Compound	Space group	Method	Result
MnAgBr6	C2/m	r²SCAN+U+rVV10	E_hull 127 meV/atom; density of states at the Fermi level 0.29 per eV per atom; Sommerfeld parameter γ from the bare DOS at E_F 5.36 mJ/(mol K²); theoretical density 4.62 g/cc
V2CaCs3O8	C2/m	r²SCAN	E_hull 63 meV/atom; cohesive energy (E_coh) 5.08 eV per atom; density of states at the Fermi level 0.43 per eV per atom; Sommerfeld parameter γ from the bare DOS at E_F 14.3 mJ/(mol K²); theoretical density 4.07 g/cc
RuY2	I4/mcm	r²SCAN	E_hull 30 meV/atom; cohesive energy (E_coh) 5.14 eV per atom; density of states at the Fermi level 0.62 per eV per atom; Sommerfeld parameter γ from the bare DOS at E_F 4.38 mJ/(mol K²); theoretical density 6.32 g/cc
Pt2TiHf3N	Immm	r²SCAN	E_hull 106 meV/atom; cohesive energy (E_coh) 6.94 eV per atom; density of states at the Fermi level 0.39 per eV per atom; Sommerfeld parameter γ from the bare DOS at E_F 6.44 mJ/(mol K²); theoretical density 13.7 g/cc; E_form (SOC) -1.236 eV per atom
Hf6FeSn2	P-62m	r²SCAN	E_hull 0.0 meV/atom; cohesive energy (E_coh) 5.80 eV per atom; density of states at the Fermi level 0.73 per eV per atom; Sommerfeld parameter γ from the bare DOS at E_F 15.48 mJ/(mol K²); theoretical density 12.18 g/cc; E_form (SOC) -0.320 eV per atom
OsNpSi	Pnma	r²SCAN	E_hull 0.0 meV/atom; cohesive energy (E_coh) 6.35 eV per atom; density of states at the Fermi level 0.64 per eV per atom; Sommerfeld parameter γ from the bare DOS at E_F 4.50 mJ/(mol K²); theoretical density 14.13 g/cc; E_form (SOC) -0.634 eV per atom
Sn2InMg2Sr	P-3m1	r²SCAN	E_hull 84 meV/atom; cohesive energy (E_coh) 2.72 eV per atom; density of states at the Fermi level 0.41 per eV per atom; Sommerfeld parameter γ from the bare DOS at E_F 5.88 mJ/(mol K²); theoretical density 4.93 g/cc; E_form (SOC) -0.365 eV per atom
CrSnS2	C2/m	r²SCAN	E_hull 39 meV/atom; cohesive energy (E_coh) 3.90 eV per atom; density of states at the Fermi level 0.19 per eV per atom; Sommerfeld parameter γ from the bare DOS at E_F 1.76 mJ/(mol K²); theoretical density 4.67 g/cc; E_form (SOC) -0.732 eV per atom
Pt2Y7S2	Imm2	r²SCAN	E_hull 70 meV/atom; cohesive energy (E_coh) 5.50 eV per atom; density of states at the Fermi level 0.71 per eV per atom; Sommerfeld parameter γ from the bare DOS at E_F 18.5 mJ/(mol K²); theoretical density 6.60 g/cc; E_form (SOC) -1.306 eV per atom
CuIrHf2	P4/mmm	r²SCAN	E_hull 62 meV/atom; cohesive energy (E_coh) 6.54 eV per atom; density of states at the Fermi level 0.70 per eV per atom; Sommerfeld parameter γ from the bare DOS at E_F 6.56 mJ/(mol K²); theoretical density 14.89 g/cc; E_form (SOC) -0.609 eV per atom
Al8La3Ca	P3m1	r²SCAN	E_hull 25 meV/atom; cohesive energy (E_coh) 4.02 eV per atom; density of states at the Fermi level 0.55 per eV per atom; Sommerfeld parameter γ from the bare DOS at E_F 15.6 mJ/(mol K²); theoretical density 4.19 g/cc
Ti4AlSnC2	P-6m2	r²SCAN	E_hull 28 meV/atom; cohesive energy (E_coh) 5.89 eV per atom; density of states at the Fermi level 0.35 per eV per atom; Sommerfeld parameter γ from the bare DOS at E_F 6.72 mJ/(mol K²); theoretical density 5.22 g/cc; E_form (SOC) -0.791 eV per atom
Sr2YHfO6	P21/c	r²SCAN	E_hull 107 meV/atom; cohesive energy (E_coh) 6.41 eV per atom; density of states at the Fermi level 0.71 per eV per atom; Sommerfeld parameter γ from the bare DOS at E_F 16.7 mJ/(mol K²); theoretical density 6.09 g/cc; E_form (SOC) -3.302 eV per atom
In3AgLa3Ge2	P-62m	r²SCAN	E_hull 14 meV/atom; cohesive energy (E_coh) 4.00 eV per atom; density of states at the Fermi level 0.56 per eV per atom; Sommerfeld parameter γ from the bare DOS at E_F 11.97 mJ/(mol K²); theoretical density 7.31 g/cc
Ru2Mg2Si	P4/mbm	r²SCAN	E_hull 20 meV/atom; cohesive energy (E_coh) 4.49 eV per atom; density of states at the Fermi level 0.57 per eV per atom; Sommerfeld parameter γ from the bare DOS at E_F 6.75 mJ/(mol K²); theoretical density 5.78 g/cc
LiZr2Te4	C2/m	r²SCAN+rVV10	E_hull 0.0 meV/atom; cohesive energy (E_coh) 4.49 eV per atom; density of states at the Fermi level 0.38 per eV per atom; Sommerfeld parameter γ from the bare DOS at E_F 6.30 mJ/(mol K²); theoretical density 6.01 g/cc; E_form (SOC) -1.107 eV per atom
Pt2La3P4	C2/m	r²SCAN	E_hull 127 meV/atom; cohesive energy (E_coh) 5.47 eV per atom; density of states at the Fermi level 0.41 per eV per atom; Sommerfeld parameter γ from the bare DOS at E_F 8.82 mJ/(mol K²); theoretical density 8.20 g/cc; E_form (SOC) -1.380 eV per atom
CdAg4Cl8	R-3	r²SCAN+rVV10	E_hull 50 meV/atom; cohesive energy (E_coh) 2.66 eV per atom; density of states at the Fermi level 0.59 per eV per atom; Sommerfeld parameter γ from the bare DOS at E_F 18.2 mJ/(mol K²); theoretical density 4.50 g/cc
Ni4Nb3Ge4	Immm	r²SCAN	E_hull 77 meV/atom; cohesive energy (E_coh) 5.26 eV per atom; density of states at the Fermi level 0.83 per eV per atom; Sommerfeld parameter γ from the bare DOS at E_F 21.4 mJ/(mol K²); theoretical density 8.66 g/cc
NiSr6Ba8	R-3	r²SCAN	E_hull 18 meV/atom; cohesive energy (E_coh) 2.12 eV per atom; density of states at the Fermi level 0.84 per eV per atom; Sommerfeld parameter γ from the bare DOS at E_F 29.7 mJ/(mol K²); theoretical density 3.16 g/cc
AlAgY2	Pmma	r²SCAN	E_hull 11 meV/atom; cohesive energy (E_coh) 4.07 eV per atom; density of states at the Fermi level 0.54 per eV per atom; Sommerfeld parameter γ from the bare DOS at E_F 5.08 mJ/(mol K²); theoretical density 5.48 g/cc
SnMgSc	P6_3/mmc	r²SCAN	E_hull 60 meV/atom; cohesive energy (E_coh) 3.47 eV per atom; density of states at the Fermi level 0.42 per eV per atom; Sommerfeld parameter γ from the bare DOS at E_F 2.94 mJ/(mol K²); theoretical density 4.74 g/cc; E_form (SOC) -0.471 eV per atom
BaPdPtAl	R3m	r²SCAN	E_hull 36 meV/atom; cohesive energy (E_coh) 4.73 eV per atom; density of states at the Fermi level 0.39 per eV per atom; Sommerfeld parameter γ from the bare DOS at E_F 3.64 mJ/(mol K²); theoretical density 8.20 g/cc; E_form (SOC) -0.853 eV per atom
Sn3In4MgBa2	P-4m2	r²SCAN	E_hull 78 meV/atom; cohesive energy (E_coh) 2.94 eV per atom; density of states at the Fermi level 0.36 per eV per atom; Sommerfeld parameter γ from the bare DOS at E_F 8.4 mJ/(mol K²); theoretical density 5.94 g/cc; E_form (SOC) -0.431 eV per atom